{"compound": "CNRuTa", "space_group": "P-6, #174", "method": "PET-OMat-S (machine-learned potential)", "heat of formation [eV per atom]": 0.1}
{"compound": "O4SiSn", "space_group": "I41/a, #88", "method": "DD-r2SCANH with spin-orbit coupling", "calculated E_g [eV]": 5.2}
{"compound": "AlGaLi", "space_group": "Cmcm, #63", "method": "r2SCAN", "crystallographic density D_x [g/cm³]": 3.62, "E_coh [eV per atom]": 2.86, "total DOS at the Fermi energy [per eV per atom]": 0.21}
{"compound": "HfSSe", "space_group": "C2/m", "system": "sheet, 1 layer", "method": "PBE+D3(BJ)", "energy of cleavage [J/m²]": 0.4}
{"compound": "Cs2F9SbTl4", "space_group": "Cm, #8", "method": "HSE06", "calculated direct gap E_g^dir [eV]": 4.10}
{"compound": "Ba2O4V", "space_group": "I4/mmm, #139", "system": "double counting: following, kelvin: 600", "method": "PBEsol+DMFT at 600 K", "magnetic-ion share of the DMFT DOS at the gap edge where that share is smaller (0 if gapless or if a wide band sets the gap) [%]": 0.0}
{"compound": "calcium magnesium nitride (CaMg2N2)", "space_group": "P-3m1, #164", "method": "r2SCAN", "volumetric heat capacity at 298 K in the harmonic approximation (r2SCAN) [MJ/(m³·K)]": 2.45}
{"compound": "HfN2Ti", "space_group": "P-6m2, #187", "system": "lattice fixed to that of HfZrN2", "method": "PBEsol", "lowest optical-branch frequency at the BZ center (negative for an imaginary mode) [cm-1]": 141.4, "ab-plane electron-phonon resistivity at 300 K [μΩ·cm]": 53.43, "phonon-limited resistivity along the c axis at 300 K [μΩ·cm]": 21.69, "dimensionless electron–phonon coupling λ_el-ph": 0.475, "electron mean free path at 300 K [nm]": 5.074}
{"compound": "rocksalt lanthanum antimonide", "method": "r2SCAN", "crystallographic density D_x [g/cm³]": 6.12, "formation energy with respect to competing phases [meV atom⁻¹]": -291, "E_coh [eV per atom]": 4.77, "total DOS at the Fermi energy [per eV per atom]": 0.06, "experiment": "cohesive energy 913 kJ/mol, or 4.73 eV per atom (heats of formation)"}
{"compound": "AlIn2P3", "space_group": "P-3m1, #164", "method": "PBEsol", "heat of formation [eV per atom]": -0.1}
{"compound": "rocksalt silver chloride", "space_group": "Fm-3m, #225", "system": "at 6 GPa", "method": "PET-OMAD-S (machine-learned potential)", "second-order elastic constant C11 [GPa]": 127.7, "second-order elastic constant C12 [GPa]": 58.10, "second-order elastic constant C44 [GPa]": -0.21, "experiment": "AgCl (Fm-3m) at ambient pressure: C11 58.6 GPa (295 K), C12 35.8 GPa (295 K), C44 6.2 GPa (295 K)"}
{"compound": "Bi2Cs2PbTe5", "space_group": "R3m, #160", "method": "r2SCAN+rVV10", "frequency of the lowest Γ-point optical mode [cm-1]": 20, "maximum zone-center phonon frequency with LO-TO splitting [cm-1]": 141, "average polar-mode frequency ⟨ω⟩ [cm-1]": 59}